{"formula": "In1 Mg2 N4 Sb1", "sg": "Pmn21, orthorhombic", "case": "n-type carriers", "xc": "HSE06 + SOC", "absolute Seebeck coefficient S(T = 600 K) at doping level N = 1e+18 cm⁻³ [μV/K]": -373, "absolute Seebeck coefficient S(T = 600 K) at doping level N = 1e+19 cm⁻³ [μV/K]": -186, "absolute Seebeck coefficient S(T = 600 K) at doping level N = 1e+20 cm⁻³ [μV/K]": -59}
{"formula": "Ag1 Ga1 Ge1 Se4", "sg": "I-4, tetragonal", "case": "n-type carriers", "xc": "r2SCAN + SOC", "absolute Seebeck coefficient S(T = 600 K) at doping level N = 1e+18 cm⁻³ [μV/K]": -384, "absolute Seebeck coefficient S(T = 600 K) at doping level N = 1e+19 cm⁻³ [μV/K]": -201, "absolute Seebeck coefficient S(T = 600 K) at doping level N = 1e+20 cm⁻³ [μV/K]": -107, "absolute Seebeck coefficient S(T = 600 K) at doping level N = 1e+21 cm⁻³ [μV/K]": -82}
{"formula": "Ba1 Se4 Sr1 Ti1", "sg": "P21/m, monoclinic", "case": "n-type carriers", "xc": "r2SCAN + SOC", "absolute Seebeck coefficient S(T = 600 K) at doping level N = 1e+18 cm⁻³ [μV/K]": -669, "absolute Seebeck coefficient S(T = 600 K) at doping level N = 1e+19 cm⁻³ [μV/K]": -471, "absolute Seebeck coefficient S(T = 600 K) at doping level N = 1e+20 cm⁻³ [μV/K]": -274, "absolute Seebeck coefficient S(T = 600 K) at doping level N = 1e+21 cm⁻³ [μV/K]": -93}
{"formula": "B1 Cs3 P2", "sg": "C2/c, monoclinic", "case": "n-type carriers", "xc": "r2SCAN + SOC", "absolute Seebeck coefficient S(T = 600 K) at doping level N = 1e+18 cm⁻³ [μV/K]": -628, "absolute Seebeck coefficient S(T = 600 K) at doping level N = 1e+19 cm⁻³ [μV/K]": -430, "absolute Seebeck coefficient S(T = 600 K) at doping level N = 1e+20 cm⁻³ [μV/K]": -240, "absolute Seebeck coefficient S(T = 600 K) at doping level N = 1e+21 cm⁻³ [μV/K]": -81}
{"formula": "Li3AlH6", "sg": "R-3", "case": "holes", "xc": "r2SCAN + SOC", "absolute Seebeck coefficient S(T = 600 K) at doping level N = 1e+18 cm⁻³ [μV/K]": 748, "absolute Seebeck coefficient S(T = 600 K) at doping level N = 1e+19 cm⁻³ [μV/K]": 550, "absolute Seebeck coefficient S(T = 600 K) at doping level N = 1e+20 cm⁻³ [μV/K]": 352, "absolute Seebeck coefficient S(T = 600 K) at doping level N = 1e+21 cm⁻³ [μV/K]": 162}
{"formula": "Rb2BaMo2O8", "sg": "R-3m", "case": "electrons", "xc": "r2SCAN + SOC", "absolute Seebeck coefficient S(T = 600 K) at doping level N = 1e+18 cm⁻³ [μV/K]": -784, "absolute Seebeck coefficient S(T = 600 K) at doping level N = 1e+19 cm⁻³ [μV/K]": -586, "absolute Seebeck coefficient S(T = 600 K) at doping level N = 1e+20 cm⁻³ [μV/K]": -388, "absolute Seebeck coefficient S(T = 600 K) at doping level N = 1e+21 cm⁻³ [μV/K]": -193}
{"formula": "matlockite-type SrClF", "case": "n-type carriers", "xc": "HSE06 + SOC", "absolute Seebeck coefficient S(T = 600 K) at doping level N = 1e+18 cm⁻³ [μV/K]": -511, "absolute Seebeck coefficient S(T = 600 K) at doping level N = 1e+19 cm⁻³ [μV/K]": -315, "absolute Seebeck coefficient S(T = 600 K) at doping level N = 1e+20 cm⁻³ [μV/K]": -139}
{"formula": "parakeldyshite (Na2ZrSi2O7)", "case": "free holes", "xc": "HSE06 + SOC", "absolute Seebeck coefficient S(T = 600 K) at doping level N = 1e+18 cm⁻³ [μV/K]": 744, "absolute Seebeck coefficient S(T = 600 K) at doping level N = 1e+19 cm⁻³ [μV/K]": 545, "absolute Seebeck coefficient S(T = 600 K) at doping level N = 1e+20 cm⁻³ [μV/K]": 347, "absolute Seebeck coefficient S(T = 600 K) at doping level N = 1e+21 cm⁻³ [μV/K]": 155}
{"formula": "Al1 P1 Se4", "sg": "P-42c, tetragonal", "case": "n-type carriers", "xc": "r2SCAN + SOC", "absolute Seebeck coefficient S(T = 600 K) at doping level N = 1e+18 cm⁻³ [μV/K]": -566, "absolute Seebeck coefficient S(T = 600 K) at doping level N = 1e+19 cm⁻³ [μV/K]": -368, "absolute Seebeck coefficient S(T = 600 K) at doping level N = 1e+20 cm⁻³ [μV/K]": -182}
{"formula": "Li2IrIn", "sg": "F-43m", "case": "electrons", "xc": "HSE06 + SOC", "absolute Seebeck coefficient S(T = 600 K) at doping level N = 1e+18 cm⁻³ [μV/K]": -8, "absolute Seebeck coefficient S(T = 600 K) at doping level N = 1e+19 cm⁻³ [μV/K]": -8, "absolute Seebeck coefficient S(T = 600 K) at doping level N = 1e+20 cm⁻³ [μV/K]": -8, "absolute Seebeck coefficient S(T = 600 K) at doping level N = 1e+21 cm⁻³ [μV/K]": -7}
{"formula": "F2 N1 P1", "sg": "Cmc21, orthorhombic", "case": "n-type carriers", "xc": "r2SCAN + SOC", "absolute Seebeck coefficient S(T = 600 K) at doping level N = 1e+18 cm⁻³ [μV/K]": -538, "absolute Seebeck coefficient S(T = 600 K) at doping level N = 1e+19 cm⁻³ [μV/K]": -343, "absolute Seebeck coefficient S(T = 600 K) at doping level N = 1e+20 cm⁻³ [μV/K]": -180, "absolute Seebeck coefficient S(T = 600 K) at doping level N = 1e+21 cm⁻³ [μV/K]": -120}
{"formula": "F2 Sr2 Te1", "sg": "I4/mmm, tetragonal", "case": "free holes", "xc": "HSE06 + SOC", "absolute Seebeck coefficient S(T = 600 K) at doping level N = 1e+18 cm⁻³ [μV/K]": 738, "absolute Seebeck coefficient S(T = 600 K) at doping level N = 1e+19 cm⁻³ [μV/K]": 539, "absolute Seebeck coefficient S(T = 600 K) at doping level N = 1e+20 cm⁻³ [μV/K]": 341, "absolute Seebeck coefficient S(T = 600 K) at doping level N = 1e+21 cm⁻³ [μV/K]": 148}